Computed values

Calculations on rhombohedral La8As3SeS4 in R-3m with r²SCAN+rVV10 yield a formation energy per atom of -2.23 eV atom⁻¹.

With r²SCAN+rVV10, we obtain for monoclinic AgAsSe3F6 in C2/m a formation energy per atom of -1.57 eV atom⁻¹.

Calculations on Ta4Nb2C3 in P3m1 with DFT (PBEsol) yield a formation energy per atom of -0.63 eV atom⁻¹.

With r2SCAN meta-GGA, we obtain for ScTiFe2 in P4/mmm a formation energy per atom of -0.04 eV atom⁻¹.

Calculations on TiMoSi in P4/nmm with DFT-LDA yield a formation energy per atom of -0.55 eV atom⁻¹.

With TM, we obtain for Ti2CoAl3 in R-3m a formation energy per atom of -0.44 eV atom⁻¹.

With r²SCAN+rVV10, we obtain for Cs2IrO2Cl4 in I4/mmm a formation energy per atom of -1.37 eV atom⁻¹.

With AM05, we obtain for trigonal BaCaZn2Ge2 in P-3m1 a formation energy per atom of -0.51 eV atom⁻¹.

With DFT-LDA, we obtain for monoclinic C6H21BN3P in Cc (remark: doubtful: it includes the strain energy of another functional's geometry) a formation energy per atom of -0.25 eV atom⁻¹.

Calculations on hexagonal CeRu3B2 in P6/mmm with r2SCAN meta-GGA yield a formation energy per atom of -0.54 eV atom⁻¹.

Calculations on Ac2Co3O9 in I23 with r2SCAN meta-GGA yield a formation energy per atom of -2.07 eV atom⁻¹.

Calculations on CsLi2(OH)3 in Cmcm with r2SCAN meta-GGA yield a formation energy per atom of -1.58 eV atom⁻¹.

Calculations on BaCaZn2Ag2 in P-3m1 with r²SCAN+SOC yield a formation energy per atom of -0.27 eV atom⁻¹.

With r2SCAN meta-GGA, we obtain for monoclinic Lu2S3 in P2_1/m a formation energy per atom of -2.30 eV atom⁻¹.

Calculations on a random solid solution of Zr3.75Mn1.25Si3 in P6_3/mcm with r2SCAN meta-GGA yield a formation energy per atom of -0.66 eV atom⁻¹.

Calculations on NaAc2InS5 in Cmc21 with r2SCAN meta-GGA yield a formation energy per atom of -1.89 eV atom⁻¹.

With r2SCAN meta-GGA, we obtain for cubic Mg3MnIr2 in Fd-3m a formation energy per atom of -0.44 eV atom⁻¹.

Calculations on tetragonal Cu2HgGeTe4 in I-4 with r²SCAN+rVV10 yield a formation energy per atom of -0.11 eV atom⁻¹.

With r2SCAN meta-GGA, we obtain for PrCuGa3 in I4mm a formation energy per atom of -0.59 eV atom⁻¹.

With r²SCAN+U, we obtain for trigonal K3Fe(PO4)2 in P-3m1 a formation energy per atom of -2.40 eV atom⁻¹.

With r²SCAN+U, we obtain for MnTiGeO5 in P-1 a formation energy per atom of -2.46 eV atom⁻¹.

Calculations on orthorhombic TaNbMo2 in Pmmm with DFT (PBEsol) yield a formation energy per atom of -0.09 eV atom⁻¹.

Calculations on monoclinic GeSiN2O in Cc with MS1 (remark: doubtful: it includes the strain energy of another functional's geometry) yield a formation energy per atom of -1.15 eV atom⁻¹.

Calculations on GdHI in R-3m with r²SCAN+rVV10 yield a formation energy per atom of -1.17 eV atom⁻¹.